{"formula": "Sc2PtAuGe2", "sg": "P3m1", "xc": "PBEsol with spin–orbit coupling", "electron-phonon coupling parameter λep": 0.28, "percentage of the electron-phonon coupling constant λ from the three lowest branches [%]": 33, "superconducting Tc [K]": 0.00, "superconducting critical temperature Tc (anisotropic calculation) [K]": 0.00, "electronic heat capacity coefficient renormalised by electron-phonon coupling [mJ/(K² mol of formula units)]": 5.5, "spin-summed density of states at the Fermi energy [per eV per atom]": 0.31}